Calculated properties

| formula | symmetry | case | functional | remark | result |
|---|---|---|---|---|---|
| HfCrGa2 | Pnma | - | r2SCAN | - | states at Fermi level with spin-orbit coupling 0.45 per eV per atom |
| KErTe<sub>2</sub>(10-14)/OsSb<sub>2</sub>(110) heterojunction | - | - | r2SCAN+rVV10 with HSE06 band edges | 4f levels left out | valence offset (film less substrate) 0.02 eV; conduction offset (film less substrate) 0.78 eV |
| CrSe<sub>3</sub>Sn | R-3 | - | r2SCAN+rVV10 | - | Curie temperature 151 K; mean field temperature 235 K; Curie Weiss temperature 235 K; magnon bandwidth 78 meV; spin wave stiffness 134 meV Å²; exchange stiffness 1.4 pJ/m |
| CoCr<sub>2</sub>Ru | Pmmm | - | r2SCAN | - | field gradient Vzz (Co) 1.93 ×10²¹ V/m²; field gradient's asymmetry (Co) 0.12; quadrupole coupling size (Co) 19.6 MHz; highest NQR line (Co) 4.20 MHz; field gradient Vzz (Ru) -2.82 ×10²¹ V/m²; field gradient's asymmetry (Ru) 0.34 |
| Hg<sub>4</sub>S<sub>4</sub>SeZn | R3m | - | Stillinger-Weber (force field) | - | bulk modulus 70 GPa |
| MgO | Fm-3m | Sc on Mg's site next to interstitial H | r2SCAN | at or just beyond a band edge in HSE06 | transition level above valence band (0/-1) 6.12 eV |
| O<sub>4</sub>SeSiY<sub>2</sub> | Pbcm | - | r2SCAN | - | bulk modulus 117 GPa |
| CoV | Pm-3m | - | PBEsol | - | net magnetic moment 0.91 μB/atom |